First-principles data

Compound; Space group; Case; Theory; Remark; Result
MgAlBiTe; R3m; -; r²SCAN+rVV10; -; energy of formation -0.46 eV/atom
LiYSe2; R-3m; -; HSE06; -; "electronic permittivity 5.88; refractive index 2.42; birefringence 0.186; reflectance below the gap 0.173; electronic polarisability 13.7 Å³ per formula unit"
TmScIn2Te4; P2/m; -; r²SCAN+rVV10; -; "states at the Fermi level per eV per atom of its element (Tm 5d) 0.12; states at the Fermi level per eV per atom of its element (Sc 3d) 0.33; states at the Fermi level per eV per atom of its element (In 5s) 0.007; states at the Fermi level per eV per atom of its element (In 5p) 0.006; states at the Fermi level per eV per atom of its element (Te 5s) 0.001; states at the Fermi level per eV per atom of its element (Te 5p) 0.013"
lanthanum zirconium oxide; C2/m; interstitial O, at the chemical potential limit most favorable to the defect; r²SCAN with HSE06 band edges; further charges may be stable; "formation energy with Fermi level at valence band top (charge 0) 1.24 eV; formation energy with Fermi level at valence band top (charge -1) 3.93 eV; formation energy with Fermi level at valence band top (charge -2) 6.61 eV"
Rb₂Li₂SnO₄; C2/m; -; r²SCAN; -; "quadrupole coupling size (Li) 0.155 MHz; highest NQR line (Li) 0.080 MHz; field gradient Vzz (Sn) 11.1 ×10²¹ V/m²; field gradient's asymmetry (Sn) 1"
Y2ScN3; P-3m1; interstitial N, in the growth that favours it most; r²SCAN with HSE06 band edges; -; formation energy with Fermi level in mid gap 3.85 eV
strontium thiocyanate; C2/c; -; r²SCAN shifted to the HSE06 gap; -; "refractive index at long wavelengths 1.91; electronic permittivity 3.66; refractive index at 589 nm 1.97; birefringence at long wavelengths 0.455; birefringence at 589 nm 0.505; Abbe number 24"
Ca₂Cu₃AuAl₄; P4̄m2; -; r²SCAN; -; "elastic constant (C11) 122 GPa; elastic constant (C12) 44.9 GPa; elastic constant (C13) 66.1 GPa; elastic constant (C33) 119 GPa; elastic constant (C44) 34.1 GPa; elastic constant (C66) 33.7 GPa"
interface between crystalline Au and HfO₂; -; -; r²SCAN with HSE06 band edges; "a learned potential made the glass; doubtful"; hole barrier 2.848 eV
Sr₂YO₃; Immm; partner: Mg(0001), face: (1 1 0); r²SCAN; -; work of adhesion to Mg(0001) by r2SCAN 1.09 J/m²
anti-ThCr2Si2-type Er₂BiO₂; I4/mmm; -; r²SCAN; -; net moment 1.13 μB/atom
Ba₄HfRu₃O₁₂; R3̄m; -; r²SCAN; -; "highest phonon frequency 810 cm-1; mean phonon frequency 301 cm-1; Debye temperature of the mean phonon frequency 578 K; widest phonon gap 102 cm-1; zero point energy 56.0 meV/atom; isochoric specific heat at 298 K 0.332 J/(g K)"
NaH₂PO₄·2H₂O; P2₁2₁2₁; -; r²SCAN; signs depend on the cell's orientation; "piezoelectric stress coefficient (e14) -0.02 C/m²; piezoelectric stress coefficient (e25) -0.07 C/m²; piezoelectric stress coefficient (e36) -0.03 C/m²"
KNa₂VO₄; I4̄2m; N incorporated on the O sublattice; the study of a defect (r²SCAN, against HSE06's band edges); -; "peak energy of the acceptor's emission 1.83 eV; defect's formation energy in mid-gap, under the growth that favours it 2.02 eV"
CaMg₂Hf₉N₃; P3̄m1; -; PBEsol; -; density of states within about 0.4 eV of the Fermi level 0.604 states/eV per atom
C₁₀H₁₀V; P2₁/c; -; r²SCAN+rVV10 shifted to the HSE06 gap; -; "refractive index at long wavelengths 1.77; electronic permittivity 3.15; refractive index at 589 nm 1.81; birefringence at long wavelengths 0.009; birefringence at 589 nm 0.013; Abbe number 32"